Computed values

Q: What does DFT (r2SCAN) give for CuMgO7P2 in P-1?
A: The C44 is 50.9 GPa, the C55 is 82.8 GPa, the C66 is 80.1 GPa, the C14 is -5.5 GPa, the C15 is 37.2 GPa and the C16 is -9.2 GPa.

Task: estimate the r2SCAN with HSE06 band edges result for interstitial H in BiRuSe in P21/c (in the growth that favours it most).
Answer: formation energy for EF in the middle of the band gap 1.20 eV

Task: estimate the hybrid DFT (HSE06) result for PrAsS in Pnma.
Answer: S (undoped, τ ∝ 1/DOS, 600 K) -18 μV/K and S (undoped, τ ∝ 1/DOS, 900 K) -4 μV/K

Q: What does r2SCAN+rVV10 give for Ag2Cl8INa in P2/m?
A: The magnetization M is 0.0 Bohr magnetons per atom.

Q: What does DFT (r2SCAN) give for Al2O4Sn in Ama2?
A: The average self-force constant of Al is 444 N/m, the average self-force constant of Sn is 161 N/m and the average self-force constant of O is 270 N/m.

Q: What does DFT-PBEsol give for CoNi5 in P-62m (biaxial ε∥ = -2%, (0001) plane)?
A: The (0001) out-of-plane strain is 1.357 %.

Task: estimate the DFT (r2SCAN) result for a neutral selenium vacancy (V_{Se}) in AgCa2FeO3Se in P4/nmm (Se-rich chemical potentials) (remark: Another defect let the crystal relax to a form that is 8 meV per atom lower, so the crystal is unstable at 0 K, and these numbers are for the undistorted form).
Answer: formation energy without structural relaxation 2.64 eV and change in net magnetic moment 0.0 μB

Task: estimate the DFT (r2SCAN) result for the As2Mn3 (101) surface in C2/m (half a plane of Mn termination above half a plane of Mn, As, As, 2 Mn, half a plane of Mn, half a plane of Mn and As).
Answer: vertical relaxation of surface manganese (negative towards the centre of the slab) -0.26 angstrom

Q: What does DFT (r2SCAN) give for Ca3Cu8Sn4 in P63mc?
A: The Ead of F using r²SCAN is -2.675 eV.

Q: What does GFN1-xTB (tight binding) give for ordered Ge0.25Si0.75C in P-4m2 (-1.5% uniaxial deformation along [001])?
A: The calculated bandgap energy is 2.1 eV.

Q: What does hybrid DFT (HSE06) give for a nitrogen–vacancy defect pair (N_{S}–V_{Mo}) in 2H-molybdenum disulphide (remark: the host may rearrange around N_S–v_Mo(-3); N_S–v_Mo(-3) may not be converged; N_S–v_Mo can rearrange into a lower defect; another spin is within 0.1 eV)?
A: The magnetic moment (q = -3) is 2 μB.

Task: estimate the DFT-PBEsol result for CaIrSn in P4/nmm (biaxial ε∥ = -1.5%, (001) plane).
Answer: electronic density of states near the Fermi level (within about 0.2 eV) 0.519 states/eV per atom, E_strained − E_unstrained 5.517 meV/atom and average in-plane normal stress (+ tensile, − compressive) -2.608 GPa